Simulation summary

compound & symmetry & method & result \\
\hline
In$_{3}$K$_{2}$CsCl$_{6}$ & #12 & r2SCAN+rVV10 & m*$_{DOS}$ (electrons) 0.61 m0; CB effective density of states at 300 K 1.2e+19 cm^-3; splitting between the lowest and second-lowest conduction bands 0.50 eV; hole effective mass 2.6 m0; effective hole mass for density of states calculations 3.6 m0; effective density of states at the valence band edge at 300 K 1.7e+20 cm^-3 \\
C$_{4}$H$_{10}$Cl$_{4}$O$_{2}$W & #9 & r2SCAN+rVV10 & m*$_{DOS}$ (electrons) 15 m0; CB effective density of states at 300 K 1.4e+21 cm^-3; separation between the lowest conduction band and the next one of the same spin 0.00 eV; ΔE from CBM to opposite-spin CBM 0.73 eV; hole effective mass 47 m0; effective hole mass for density of states calculations 12 m0 \\
Mn$_{2}$HgK$_{3}$Cl$_{9}$ & #164 & r2SCAN+U+rVV10 & m*$_{DOS}$ (electrons) 0.38 m0; CB effective density of states at 300 K 6e+18 cm^-3; separation between the lowest conduction band and the next one of the same spin 2.35 eV; hole effective mass 3.3 m0; effective hole mass for density of states calculations 9.8 m0; effective density of states at the valence band edge at 300 K 7.6e+20 cm^-3 \\
Co$_{3}$Mg$_{2}$O$_{8}$ & #186 & r2SCAN+U & m*$_{DOS}$ (electrons) 6.4 m0; CB effective density of states at 300 K 4e+20 cm^-3; separation between the lowest conduction band and the next one of the same spin 0.00 eV; ΔE from CBM to opposite-spin CBM 0.47 eV; hole effective mass 8.6 m0; effective hole mass for density of states calculations 12 m0 \\
PrBaLiO$_{3}$ & #11 & r²SCAN & m*$_{DOS}$ (electrons) 0.84 m0; CB effective density of states at 300 K 1.9e+19 cm^-3; splitting between the lowest and second-lowest conduction bands 0.71 eV; hole effective mass 2.0 m0; effective hole mass for density of states calculations 3.0 m0; effective density of states at the valence band edge at 300 K 1.3e+20 cm^-3 \\
V$_{2}$Zn$_{4}$O$_{9}$ & #4 & r²SCAN & m*$_{DOS}$ (electrons) 5.3 m0; CB effective density of states at 300 K 3.1e+20 cm^-3; splitting between the lowest and second-lowest conduction bands 0.11 eV; hole effective mass 3.1 m0; effective hole mass for density of states calculations 5.9 m0; effective density of states at the valence band edge at 300 K 3.6e+20 cm^-3 \\
LaYF6 & P42/m & r²SCAN & m*$_{DOS}$ (electrons) 28 m0; CB effective density of states at 300 K 3.7e+21 cm^-3; splitting between the lowest and second-lowest conduction bands 0.00 eV; hole effective mass 5.0 m0; effective hole mass for density of states calculations 5.6 m0; effective density of states at the valence band edge at 300 K 3.3e+20 cm^-3 \\
AgGeTaO$_{5}$ & #15 & r²SCAN & m*$_{DOS}$ (electrons) 0.63 m0; CB effective density of states at 300 K 1.3e+19 cm^-3; splitting between the lowest and second-lowest conduction bands 0.17 eV; hole effective mass 7.2 m0; effective hole mass for density of states calculations 12 m0; effective density of states at the valence band edge at 300 K 1e+21 cm^-3 \\
VCr$_{2}$Na$_{3}$O$_{6}$ & #12 & r2SCAN+U & m*$_{DOS}$ (electrons) 2.1 m0; CB effective density of states at 300 K 7.9e+19 cm^-3; separation between the lowest conduction band and the next one of the same spin 1.72 eV; ΔE from CBM to opposite-spin CBM 1.06 eV; hole effective mass 3.9 m0; effective hole mass for density of states calculations 2.6 m0 \\
CoLi$_{2}$Rb$_{2}$O$_{4}$ & #2 & r2SCAN+U & m*$_{DOS}$ (electrons) 26 m0; CB effective density of states at 300 K 3.2e+21 cm^-3; separation between the lowest conduction band and the next one of the same spin 0.06 eV; hole effective mass 10 m0; effective hole mass for density of states calculations 12 m0; effective density of states at the valence band edge at 300 K 1.1e+21 cm^-3 \\
CsAuSe3 & C2/c & r2SCAN+rVV10 & m*$_{DOS}$ (electrons) 0.40 m0; CB effective density of states at 300 K 6.3e+18 cm^-3; splitting between the lowest and second-lowest conduction bands 0.53 eV; hole effective mass 0.75 m0; effective hole mass for density of states calculations 1.2 m0; effective density of states at the valence band edge at 300 K 3.1e+19 cm^-3 \\
PdCuBr$_{6}$ & #12 & r2SCAN+rVV10 & m*$_{DOS}$ (electrons) 6.4 m0; CB effective density of states at 300 K 4.1e+20 cm^-3; separation between the lowest conduction band and the next one of the same spin 0.00 eV; hole effective mass 3.9 m0; effective hole mass for density of states calculations 6.7 m0; effective density of states at the valence band edge at 300 K 4.4e+20 cm^-3 \\
NaGa3O2F6 & P-3m1 & r²SCAN & m*$_{DOS}$ (electrons) 0.52 m0; CB effective density of states at 300 K 9.4e+18 cm^-3; splitting between the lowest and second-lowest conduction bands 3.76 eV; hole effective mass 14 m0; effective hole mass for density of states calculations 18 m0; effective density of states at the valence band edge at 300 K 1.9e+21 cm^-3 \\
MnBaO$_{4}$ & #19 & r2SCAN+U & m*$_{DOS}$ (electrons) 9.1 m0; CB effective density of states at 300 K 6.9e+20 cm^-3; separation between the lowest conduction band and the next one of the same spin 0.00 eV; ΔE from CBM to opposite-spin CBM 0.98 eV; hole effective mass 9.1 m0; effective hole mass for density of states calculations 11 m0 \\
PuSrO$_{5}$ & #15 & r²SCAN & m*$_{DOS}$ (electrons) 14 m0; CB effective density of states at 300 K 1.3e+21 cm^-3; separation between the lowest conduction band and the next one of the same spin 0.00 eV; ΔE from CBM to opposite-spin CBM 0.25 eV; hole effective mass 1.7 m0; effective hole mass for density of states calculations 1.6 m0 \\
Tc$_{2}$AgRbO$_{8}$ & #12 & r²SCAN & m*$_{DOS}$ (electrons) 6.1 m0; CB effective density of states at 300 K 3.8e+20 cm^-3; splitting between the lowest and second-lowest conduction bands 0.13 eV; hole effective mass 6.4 m0; effective hole mass for density of states calculations 11 m0; effective density of states at the valence band edge at 300 K 9.5e+20 cm^-3 \\
luzonite Ga$_{0.75}$Al$_{0.25}$As & #215 & r²SCAN & m*$_{DOS}$ (electrons) 0.088 m0; CB effective density of states at 300 K 6.6e+17 cm^-3; splitting between the lowest and second-lowest conduction bands 0.41 eV; hole effective mass 0.40 m0; effective hole mass for density of states calculations 1.4 m0; effective density of states at the valence band edge at 300 K 4.4e+19 cm^-3 \\
CmH$_{2}$At & #166 & r2SCAN+rVV10 & m*$_{DOS}$ (electrons) 5.4 m0; CB effective density of states at 300 K 3.2e+20 cm^-3; separation between the lowest conduction band and the next one of the same spin 0.05 eV; hole effective mass 0.91 m0; effective hole mass for density of states calculations 3.0 m0; effective density of states at the valence band edge at 300 K 1.3e+20 cm^-3 \\
SnAuBiTe$_{3}$ & #11 & r2SCAN+rVV10 & m*$_{DOS}$ (electrons) 0.62 m0; CB effective density of states at 300 K 1.2e+19 cm^-3; splitting between the lowest and second-lowest conduction bands 0.41 eV; hole effective mass 0.27 m0; effective hole mass for density of states calculations 1.3 m0; effective density of states at the valence band edge at 300 K 3.8e+19 cm^-3 \\
V$_{4}$GdEu$_{3}$O$_{16}$ & #21 & r²SCAN & m*$_{DOS}$ (electrons) 14 m0; CB effective density of states at 300 K 1.3e+21 cm^-3; separation between the lowest conduction band and the next one of the same spin 0.00 eV; ΔE from CBM to opposite-spin CBM 2.60 eV; hole effective mass 12 m0; effective hole mass for density of states calculations 9.6 m0 \\
V$_{2}$Co$_{2}$O$_{7}$ & #12 & r2SCAN+U & m*$_{DOS}$ (electrons) 7.6 m0; CB effective density of states at 300 K 5.3e+20 cm^-3; separation between the lowest conduction band and the next one of the same spin 0.02 eV; hole effective mass 4.6 m0; effective hole mass for density of states calculations 6.3 m0; effective density of states at the valence band edge at 300 K 4e+20 cm^-3 \\
AuCs$_{2}$H & #63 & r2SCAN+rVV10 & m*$_{DOS}$ (electrons) 1.0 m0; CB effective density of states at 300 K 2.5e+19 cm^-3; splitting between the lowest and second-lowest conduction bands 0.79 eV; hole effective mass 0.42 m0; effective hole mass for density of states calculations 0.85 m0; effective density of states at the valence band edge at 300 K 2e+19 cm^-3 \\
C$_{12}$H$_{10}$Cl$_{3}$NO$_{3}$S & #11 & r2SCAN+rVV10 & m*$_{DOS}$ (electrons) 7.7 m0; CB effective density of states at 300 K 5.3e+20 cm^-3; splitting between the lowest and second-lowest conduction bands 0.02 eV; hole effective mass 4.1 m0; effective hole mass for density of states calculations 4.5 m0; effective density of states at the valence band edge at 300 K 2.4e+20 cm^-3 \\
RuCaLi$_{2}$F$_{8}$ & #65 & r²SCAN & m*$_{DOS}$ (electrons) 31 m0; CB effective density of states at 300 K 4.4e+21 cm^-3; separation between the lowest conduction band and the next one of the same spin 0.08 eV; effective hole mass for density of states calculations 38 m0; effective density of states at the valence band edge at 300 K 5.8e+21 cm^-3; separation of the two highest valence bands in the VBM spin channel 0.73 eV \\